{"compound": "cubic TiOs2Si", "space_group": "Fm-3m", "method": "GGA-PBE", "unit cell volume (Z = 4) [Å³]": 220.2}
{"compound": "monoclinic AuO4I", "space_group": "Cc", "method": "GGA-PBE", "volume of the conventional unit cell (Z = 4) [Å³]": 497.5}
{"compound": "Sr2NpZrO6", "space_group": "C2/m", "method": "r²SCAN", "volume of the conventional unit cell (Z = 2) [Å³]": 299.0}
{"compound": "orthorhombic PdPtSi2", "space_group": "Pmn21", "method": "GGA-PBEsol", "unit cell volume [Å³]": 117.8, "number of formula units Z": 2}
{"compound": "tetragonal ZnMgSrN2", "space_group": "I4mm", "method": "r²SCAN", "conventional cell volume [Å³]": 161.7, "number of formula units Z": 2}
{"compound": "LuBi15Zr8O40", "space_group": "P1", "method": "r2SCANh", "conventional cell volume [Å³]": 849.3, "number of formula units Z": 1, "volume per atom [Å³]": 13.27}
{"compound": "trigonal In4SnSe7", "space_group": "P-3m1", "method": "r2SCAN+rVV10", "cell volume V [Å³]": 308.0, "number of formula units Z": 1}
{"compound": "CdCN2", "space_group": "R-3m", "method": "r2SCAN+D4", "unit cell volume (hexagonal axes) [Å³]": 156.8, "number of formula units Z": 3}
{"compound": "Li2CrN2", "space_group": "Pna21", "method": "r²SCAN", "unit cell volume (Z = 4) [Å³]": 197.6}
{"compound": "hexagonal Pd3Sc7H8", "space_group": "P63mc", "method": "r²SCAN", "conventional cell volume (36 atoms) [Å³]": 450.0}
{"compound": "tetragonal Bi2Ba4O", "space_group": "I4mm", "method": "r²SCAN", "unit-cell volume [Å³]": 530.2, "number of atoms in the cell": 14}
{"compound": "NaNiSbO4", "space_group": "P2/c", "method": "r²SCAN", "volume of the unit cell [Å³]": 175.6, "number of formula units Z": 2}
{"compound": "monoclinic SnAl2ZnN4", "space_group": "Pc", "method": "r²SCAN", "unit-cell volume (16 atoms) [Å³]": 189.1}
{"compound": "tetragonal ZnPtHfMg", "space_group": "P42/mmc", "method": "mBEEF", "cell volume V [Å³]": 132.2, "number of formula units Z": 2}
{"compound": "hexagonal Al6Be3Co2Th", "space_group": "P6/mmm", "method": "r²SCAN", "unit-cell volume [Å³]": 175.8, "number of atoms in the cell": 12}
{"compound": "tetragonal AlNaSe2", "space_group": "I-42d", "method": "r²SCAN", "unit cell volume [Å³]": 417.0, "number of atoms in the cell": 16}